When Co2Cs3H9 (R3m) is calculated with r2SCAN, the total spin moment is 0.00 μB per formula unit.

When K2CuSb (Cmcm) is calculated with r2SCAN, the magnetic moment is 0.00 μB per formula unit.

When Cs2NiO2 (I4/mmm) is calculated with r2SCAN+U+rVV10, the magnetic moment is 0.00 μB per formula unit.

We ran rev-vdW-DF2 on schreibersite (Fe3P) and found that its net moment per formula unit is 5.46 μB.

We ran r2SCAN+U on F7GaLiMn (C2) and found that its magnetic moment is 0.00 μB per formula unit.

We ran r2SCAN on AlBC34N2Si34 (P3m1) and found that its total magnetic moment is 0.00 μB per formula unit.

When Ge3SrTi (P6_3/mmc) is calculated with r2SCAN (remark: the magnetic order is undecided), the total magnetic moment is 0.08 μB per formula unit.

We ran PBEsol on Mg2Pd5Zn3 (Pmmm) and found that its magnetic moment per formula unit is 0.00 μB.

We ran r2SCAN on AlSbTi4 (C2/m) and found that its total spin moment per formula unit is 0.68 μB.

We ran r2SCAN on B2DyNi2 (C2/c) (remark: 4f moments left out) and found that its magnetic moment is 0.00 μB per formula unit.

We ran SCAN on B2FeNi (Amm2) (remark: other calculations of this phase find no net moment) and found that its net magnetic moment is 1.33 μB per formula unit.

We ran r2SCAN+rVV10 on Ti5Se3S7 (Cm) and found that its total moment μ_tot is 0.00 μB per formula unit.

We ran MS-B86bl on Ga2Mn2Si (P-3m1) and found that its total magnetic moment per formula unit is 4.41 μB.

When BiISe (P-3m1) is calculated with rev-vdW-DF2, the magnetic moment is 0.00 μB/formula unit.

When MnO4Pt (P-1) is calculated with MS0, the net moment per formula unit is 0.00 μB.

When CuFe3TiS4 (P-43m) is calculated with r2SCAN, the magnetic moment per formula unit is 9.0 μB.

We ran r2SCAN+rVV10 on AsFe2 (P4/nmm) (remark: other calculations of this phase find no net moment) and found that its net magnetic moment is 5.48 μB/formula unit.

We ran r2SCAN on Ge6PtY2 (Cmce) and found that its net magnetic moment is 0.00 μB/formula unit.

We ran r2SCAN+U on MnO8Sr4Ti (Cmmm) and found that its net magnetic moment is 0.00 μB/formula unit.

When Be2Cl6Mg (Ccce) is calculated with r2SCAN+rVV10, the net moment per formula unit is 0.00 μB.

When Cu4ErGe4Y3 (P6_3mc) is calculated with r2SCAN (remark: 4f moments left out), the total spin moment is 0.00 μB per formula unit.

When FeNiSTeTl (C222_1) is calculated with RPBE (remark: not the ground state), the total moment μ_tot is 2.16 μB per formula unit.

We ran optB86b-vdW on AlAs2In (R3m) and found that its net moment is 0.00 μB/formula unit.

When AgCoCuSn (F-43m) is calculated with PBEsol (remark: another spin order may be lower), the total spin moment per formula unit is 0.60 μB.